First-principles data

- AuNbTi (P4/nmm), at 4 GPa: r²SCAN lowest optical phonon at the zone centre (negative if imaginary) 85.50 cm⁻¹
- GeHfLa (P4/nmm): GGA-PBEsol lowest optical phonon at the zone centre (negative if imaginary) 73.59 cm⁻¹
- orthorhombic Cu2GeSe3 (Imm2), +1% biaxial strain in the (010) plane: GGA-PBEsol lowest optical phonon at the zone centre (negative if imaginary) 53.52 cm⁻¹
- Ag2CdGeS4 (I-4), +1.5% biaxial strain in the (001) plane: HSE lowest optical phonon at the zone centre (negative if imaginary) 33.48 cm⁻¹
- Cu2ZnHfSe4 (I-4): PET-OMAD-S (machine-learned potential) lowest optical phonon at the zone centre (negative if imaginary) 55.33 cm⁻¹
- BPd3Zr (Pm-3m): MACE-MPA-0 (machine-learned potential) lowest optical phonon at the zone centre (negative if imaginary) -52.33 cm⁻¹
- C6HfNb3Si2 (P3m1), on the lattice of HfTi3Si2C6: GGA-PBEsol lowest optical phonon at the zone centre (negative if imaginary) 40.77 cm⁻¹
- SSeZr (P-3m1): rVV10 lowest optical phonon at the zone centre (negative if imaginary) 26.70 cm⁻¹